| compound | symmetry | system | method | remark | surface energy per unit area [J/m2] |
|---|---|---|---|---|---|
| CrN2 | P63/mmc | (10-12) surface, no spin | r²SCAN | - | 2.7 |
| TiLa<sub>2</sub>N<sub>3</sub> | C2/c | (021) slab | r²SCAN | - | 1.1 |
| AlZn<sub>2</sub>CuSe<sub>4</sub> | I-42m | (001) slab, terminated by a half-occupied layer of Zn over 2 Se | r²SCAN | - | 0.6 |
| Zr<sub>2</sub>PbCaO<sub>6</sub> | Pmc2<sub>1</sub> | (100) slab | r²SCAN | - | 0.7 |
| Ir<sub>2</sub>Si | Pnma | (010) slab, 6.0 Å thick | r2SCAN+SOC | doubtful: it includes the strain energy of another functional's geometry | 2.3 |
| Os<sub>4</sub>Co<sub>3</sub>KO<sub>12</sub> | Im-3 | (301) slab | r²SCAN | - | 1.3 |
| PdCaP<sub>2</sub>O<sub>7</sub> | Imma | (001) slab, terminated by a half-occupied layer of Pd over 2 O | r²SCAN | - | 0.7 |
| Pt<sub>3</sub>LaCa<sub>6</sub> | P6<sub>3</sub>mc | (10-11) slab | r²SCAN | - | 0.7 |